Crystal; Symmetry; Theory; Result
ZrPd6In; P4/mmm; DFT-PBEsol; cell volume (Z = 1) 125.1 Å³
CsCl-type MgPd; -; DFT-r2SCAN; cell volume (2 atoms) 31.40 Å³
LiCu2PSe4; I-4; DFT-PBEsol; cell volume (Z = 2) 328.0 Å³
ordered HgSn0.5Si0.5As2; I-42m; DFT-PBEsol; "cell volume (16 atoms) 415.6 Å³; volume per atom 25.97 Å³"
Na2HgF6; Pnnm; DFT-r2SCAN; cell volume (18 atoms) 284.9 Å³
Nb2RuCu; Fm-3m; BEEF-vdW; "cell volume 253.9 Å³; number of formula units Z 4; volume per atom 15.87 Å³"
Sm6Co2Ga; Immm; DFT-PBE; "cell volume 929.2 Å³; number of atoms in the cell 36"
V; Im-3m; PET-OMat-S (machine-learned potential); "cell volume 26.87 Å³; number of atoms in the cell 2"
Yb2Ni12P7; P-6; DFT-PBE; cell volume (Z = 1) 260.4 Å³
β-MoSi2; P6222; DFT-PBE; cell volume (Z = 3) 121.9 Å³
Si3As4; P-43m; DFT-r2SCAN; cell volume (7 atoms) 151.2 Å³
MgCd7SSe7; P3m1; PET-MAD-S 1.6 (machine-learned potential); cell volume (16 atoms) 448.8 Å³
Ti2RuAl; P4/mmm; DFT-r2SCAN; cell volume (Z = 1) 60.56 Å³
YSc5N6; P2/m; DFT-PBEsol; "cell volume 140.6 Å³; number of formula units Z 1; volume per atom 11.71 Å³"
Li11Mn5SbO18; C2; r2SCAN+U; "cell volume 612.5 Å³; number of formula units Z 2; volume per atom 8.750 Å³"
Rb2MnOsH6; P-3m1; r2SCAN+rVV10; cell volume (10 atoms) 158.3 Å³